Simulation summary

Compound	Space group	System	Functional	Remark	Result
potassium protactinium vanadium oxide K<sub>2</sub>PaV<sub>2</sub>O<sub>7</sub>	C2/m	-	r²SCAN+U shifted to the HSE06 gap	-	calculated excess of the optical onset over the energy gap 0.21 eV; direct absorption edge (α = 10 μm⁻¹) 1.44 eV; maximum theoretical PV efficiency for a 0.5-micrometer-thick absorber (direct absorption only) 25.8 %
lead titanium oxide Pb<sub>3</sub>TiO<sub>5</sub>	P2<sub>1</sub>	interstitial H	derived from the study of a defect (r²SCAN, against HSE06's band edges), and from the study of self-trapping (r²SCAN, with the carrier's self-interaction removed)	-	hole-to-proton replacement energy -0.92 eV
Ba2ZnMoO6	Fm-3m	-	r2SCAN	-	NN Mo–O separation 1.93 Å; NN Zn–O separation 2.13 Å; NN Ba–O separation 2.87 Å
ZnInAsSe	R3m	(11-20) slab, film thickness 8.3 Å	HISS	-	valence band maximum below the vacuum level 6.03 eV
cobalt manganese selenide Co<sub>2</sub>MnSe<sub>4</sub>	Fd-3m	-	r2SCAN	-	B/G 2.19; longitudinal wave velocity 4.75 km/s; transverse acoustic velocity 2.53 km/s; mean acoustic wave velocity 2.83 km/s; Debye temperature 317 K; κ<sub>L</sub>,min 0.77 W m-1 K-1
cadmium tantalum oxide CdTa<sub>2</sub>O<sub>6</sub>	C2/m	-	HSE06+BSE	-	E<sub>B</sub> of the lowest-lying direct exciton 0.647 eV; RI at 589 nm (incl. excitons) 2.147
Ni2RhPt8	C2/m	-	r2SCAN	-	average Bader volume per Ni atom 9.9 Å3; average Bader volume per Rh atom 13.4 Å3; average Bader volume per Pt atom 15.8 Å3
La2FeAlO6	C2/m	-	r²SCAN0	-	maximum site-projected spin moment 4.263 μ_B
rubidium silver zirconium sulfide RbAgZrS<sub>3</sub>	Cmcm	-	r²SCAN+rVV10	-	magnetic moment per atom 0.00 μB/atom
LaAl(BO3)2	R-3	-	r2SCAN	-	static k value 15.0
ordered Sn<sub>0.5</sub>Ge<sub>2.5</sub>C	Cm	substitutional B impurity at the C site (next to 4 Ge), substitution level 1/8	PBEsol	doubtful: it relaxed to a cell whose proportions differ from the given one's by over 8%	ΔE<sub>sub</sub> -1.39 eV
RbNpSeS	R3m	-	r²SCAN+rVV10	-	hole effective density of states (Nv) at room temperature 7.1e+19 cm^-3; ΔE to next VB (same spin) 0.04 eV; energy distance to the opposite-spin VBM 1.93 eV
intermetallic Mg<sub>8</sub>Ni<sub>2</sub>Ir	C2/m	-	r2SCAN	-	energy width ΔE of the hyperbolic window 0.00 eV; interband ε<sub>2</sub> averaged over 800–2500 nm 41
intermetallic Sc<sub>5</sub>ZrIn<sub>2</sub>	Pbam	-	r2SCAN	-	modulus of elasticity in shear 43.7 GPa; modulus of elasticity 109 GPa; Poisson ratio 0.24; calculated density 4.91 g cm⁻³; bulk modulus 70.2 GPa; universal elastic anisotropy (A<sub>U</sub>) 0.61
Hf2SnS4Se2	P3m1	-	OFR2	-	electron effective mass m* 0.49 m_0
La<sub>3</sub>Se<sub>2</sub>S	Immm	-	r²SCAN+rVV10	metallic, and in good metals electrons carry most of the heat	B/G 2.15; longitudinal wave velocity 4.55 km/s; transverse acoustic velocity 2.44 km/s; mean acoustic wave velocity 2.72 km/s; Debye temperature 270 K; κ<sub>L</sub>,min 0.58 W m-1 K-1